Computed values

| Formula | Space group | Theory | Conduction-band effective mass [m₀] |
|---|---|---|---|
| rhombohedral PaPu₃Se₈Tl₃ | R3̄m, no. 166 | r2SCAN+rVV10 | 33.00 |
| tetragonal IOPm | P4/nmm, no. 129 | r2SCAN+rVV10 | 1.30 |